Calculated properties

r2SCAN predicts that ScNiIr (space group No. 74) has a real dielectric function ε1(633 nm) of -6.8 and an optical dielectric constant (imaginary part, 633 nm) of 32.
r2SCAN predicts that Sc3Ge5 (space group Fdd2) has a real dielectric function ε1(633 nm) of 2.8 and an optical dielectric constant (imaginary part, 633 nm) of 25.
r2SCAN predicts that ordered Ta0.9375Nb0.0625 (space group No. 65) has a real dielectric function ε1(633 nm) of -4.5 and an optical dielectric constant (imaginary part, 633 nm) of 6.5.
r2SCAN gives La4PdIn (space group No. 15) a real dielectric function ε1(633 nm) of -8.2 and an optical dielectric constant (imaginary part, 633 nm) of 21.
r2SCAN gives La6FeSn2 (space group No. 225) a real dielectric function ε1(633 nm) of 3.8 and an optical dielectric constant (imaginary part, 633 nm) of 17.
r2SCAN predicts that Hf2Rh5As (space group No. 55) has a real dielectric function ε1(633 nm) of 12 and an optical dielectric constant (imaginary part, 633 nm) of 26.
r2SCAN predicts that MoAl5 (space group No. 167) has a real dielectric function ε1(633 nm) of 11 and an optical dielectric constant (imaginary part, 633 nm) of 27.
r2SCAN gives Ag5Bi (space group No. 65) a real dielectric function ε1(633 nm) of -14 and an optical dielectric constant (imaginary part, 633 nm) of 15.
r2SCAN gives Ca2Zn2Al3 (space group No. 12) a real dielectric function ε1(633 nm) of -6.6 and an optical dielectric constant (imaginary part, 633 nm) of 24.
r2SCAN+rVV10 predicts that SrNiSb (space group P-6m2) has a real dielectric function ε1(633 nm) of 1.7 and an optical dielectric constant (imaginary part, 633 nm) of 8.0.
r2SCAN gives Ir2PdAl3 (space group No. 123) a real dielectric function ε1(633 nm) of -4.2 and an optical dielectric constant (imaginary part, 633 nm) of 11.
r2SCAN predicts that BaPt2Cu (space group No. 166) has a real dielectric function ε1(633 nm) of -0.51 and an optical dielectric constant (imaginary part, 633 nm) of 8.7.
r2SCAN gives Rh3Se8 (space group No. 148) a real dielectric function ε1(633 nm) of 15 and an optical dielectric constant (imaginary part, 633 nm) of 17.
r2SCAN gives Zr2Nb2Ru (space group No. 139) a real dielectric function ε1(633 nm) of -0.79 and an optical dielectric constant (imaginary part, 633 nm) of 26.
r2SCAN predicts that V2MoRh (space group No. 123) has a real dielectric function ε1(633 nm) of -8.5 and an optical dielectric constant (imaginary part, 633 nm) of 37.
r2SCAN+rVV10 predicts that Ag3SF6 (space group Cmc21) has a real dielectric function ε1(633 nm) of 5.4 and an optical dielectric constant (imaginary part, 633 nm) of 0.17.
r2SCAN predicts that Ta2VIr (space group No. 225) has a real dielectric function ε1(633 nm) of -6.1 and an optical dielectric constant (imaginary part, 633 nm) of 38.
r2SCAN gives SrRu2Ge2 (space group No. 139) a real dielectric function ε1(633 nm) of 4.1 and an optical dielectric constant (imaginary part, 633 nm) of 13.
r2SCAN predicts that TaRhIrPt (space group No. 47) has a real dielectric function ε1(633 nm) of 28 and an optical dielectric constant (imaginary part, 633 nm) of 28.
r2SCAN gives MgPt2B (space group No. 180) a real dielectric function ε1(633 nm) of -4.3 and an optical dielectric constant (imaginary part, 633 nm) of 14.
r2SCAN predicts that CuAl2 (space group No. 141) has a real dielectric function ε1(633 nm) of -23 and an optical dielectric constant (imaginary part, 633 nm) of 33.
r2SCAN predicts that TiPd14In (space group No. 123) has a real dielectric function ε1(633 nm) of -15 and an optical dielectric constant (imaginary part, 633 nm) of 25.
r2SCAN gives EuMgPb2 (space group No. 123) a real dielectric function ε1(633 nm) of -13 and an optical dielectric constant (imaginary part, 633 nm) of 13.
r2SCAN predicts that Ca2Au4Al3Ge (space group No. 115) has a real dielectric function ε1(633 nm) of -17 and an optical dielectric constant (imaginary part, 633 nm) of 15.